Computed values

| Compound | Symmetry | Functional | Formation enthalpy [eV atom⁻¹] |
|---|---|---|---|
| lutetium hafnium indium nitride (LuHfInN) | P6₃mc | DFT-PBEsol | -1.17 |
| ruthenium tungsten oxide (Ru₂WO₆) | Pbcn | DFT-r2SCAN | -1.58 |